| formula | space group | system | functional | remark | result |
|---|---|---|---|---|---|
| La4SnSe3 | I4/mmm | - | PET-OMat-S (machine-learned potential) | - | formation energy per atom -1.7 eV atom⁻¹ |
| Rh2CuZn6 | C2/m | - | DFT (r2SCAN) | - | CIE L* 80; a* 0.00; color parameter b* 7; CIE 1976 a,b chroma 7 |
| Hf4Co7Ge6 | Im-3m | - | DFT (r2SCAN) | - | mean Bader atomic volume of hafnium 12.8 Å3; mean Bader atomic volume of cobalt 12.7 Å3; mean Bader atomic volume of germanium 16.1 Å3 |
| Sr2(SeO4)F2 | C2/c | at 300 K | DFT (r2SCAN) | - | median mean free path of heat-carrying phonons 6.9 nm; v_median of heat-carrying phonons 2.2 km s⁻¹; median lifetime of heat-carrying phonons 3.0 ps |
| C-type Gd2O3 (110) covered by orthorhombic perovskite SrRuO3 (100) | - | - | r²SCAN+rVV10 | - | closest atomic contact across the interface 2.18 angstrom; interface dipole 1.50 eV |
| ScNi5Si2 | Immm | - | DFT (r2SCAN) | - | rigidity modulus 80.0 GPa; modulus of elasticity 208 GPa; Poisson ratio 0.30; ρ_calc 6.58 g/cm³; bulk modulus 174 GPa; AU 0.75 |
| Pd12Pt3Al | P4/mmm | - | DFT (r2SCAN) | - | density of states at the Fermi energy 1.40 per eV per atom |
| Sr2AuO2Cl | R-3m | - | DFT (LDA) | - | calculated Eg 2.6 eV |
| Cd2PdBr8 | C2/m | - | r²SCAN+rVV10 | - | mean atoms-in-molecules (AIM) charge on Cd 1.04 e; mean atoms-in-molecules (AIM) charge on Pd 0.68 e; mean atoms-in-molecules (AIM) charge on Br -0.35 e |
| Cu5Al3 | Cmmm | - | DFT (r2SCAN) | - | σ_abs/V for a small spherical nanoparticle in water at λ = 400–700 nm 12 μm²/μm³; σ_abs/V for a small spherical nanoparticle in water at λ = 700–1350 nm 7.0 μm²/μm³ |
| Ca6MoO8 | I4/mmm | - | r²SCAN+U | - | Vzz(Mo) -11.4 ×10²¹ V/m²; electric field gradient asymmetry η at the molybdenum nucleus 0.00; Mo NQCC (absolute value) 6.05 MHz; highest NQR transition frequency for Mo 1.82 MHz |
| Sn2Sb2Te3Se2 | Cm | - | DFT-PBEsol | - | formation energy per atom -0.2 eV atom⁻¹ |
| Cs2Na2PuS4 | C2/m | - | r²SCAN+rVV10 | - | electron effective mass me* along the b direction 29 mₑ; electron effective mass along a direction 12° from [101] 33 mₑ |
| LiLa2FeO6 | R-3 | - | r²SCANh | not the ground state | calculated width of the largest electronic gap close to EF 2.275 eV; calculated energy separation between the highest filled and lowest empty states 2.275 eV; largest single-site spin moment (m_max) 2.611 μB |
| L12 Pt3Ag | - | +1.6% uniaxial strain along [001] | rVV10 | - | lowest zone-center optical phonon frequency (negative if imaginary) 109.9 1/cm |
| AgPdSe4 | P2/c | - | DFT (r2SCAN) | - | average volume per atom 23 A^3/atom |
| Ba2Pt3SnO12 | Cm | - | hybrid DFT (HSE06) | - | maximum absolute site-projected moment within O spheres 0.44 μB; maximum absolute site-projected moment within Pt spheres 0.40 μB |
| Sc4In2O9 | P-3c1 | interstitial H | hybrid DFT (HSE06) | - | (+/-) defect level above the top of the valence band 4.13 eV; (+/-) defect level below the bottom of the conduction band 1.29 eV |
| Y4N2SeS2 | C2/m | - | DFT (r2SCAN) | - | root-mean-square displacement of selenium atoms along a at 298 K 0.084 angstrom; rms vibrational amplitude of Se in the b direction at 298 K 0.074 angstrom; 298 K rms displacement ⟨u_c²⟩^(1/2) of selenium atoms 0.071 angstrom; root-mean-square displacement of sulfur atoms along a at 298 K 0.083 angstrom; rms vibrational amplitude of S in the b direction at 298 K 0.077 angstrom; 298 K rms displacement ⟨u_c²⟩^(1/2) of sulfur atoms 0.096 angstrom |
| Cs3HgBr5(0 1 0) slab | Pnma | outermost layer Cs, subsurface Br, from the bulk band edges | hybrid DFT (HSE06) | - | surface ionization potential (IP) 5.4 eV |
| V3Ga2C | P4_132 | - | r²SCAN+DMFT at 600 K with a fixed double counting | - | percentage of magnetic-ion-derived states at the poorer edge of the DMFT gap Eg, reported as 0 if Eg is zero or set by a wide band 0.00 % |
| Bi2O(SeO4)2 | P-1 | - | DFT (r2SCAN) | - | me* (2° from a*) 0.76 mₑ; electron effective mass along a direction 16° from [01−1] 11 mₑ; electron effective mass along a direction 3° from [011] 35 mₑ |
| amorphous Hf0.9Be0.1O1.9 on monolayer MoSe2 | - | - | r²SCAN with hybrid band edges | a learned potential made the glass; this method failed its lab check | conduction-band offset ΔEc (Hf0.9Be0.1O1.9 relative to MoSe2) 1.829 eV; valence-band offset ΔEv (hole barrier) 2.462 eV |
| AgZnInTe3 | Cm | - | r²SCAN+rVV10 | - | convex hull distance ΔE_hull 14 meV/atom; atomization energy per atom 2.88 eV atom⁻¹; ρ_calc 5.88 g/cm³; formation energy per atom including spin-orbit coupling -0.374 eV atom⁻¹ |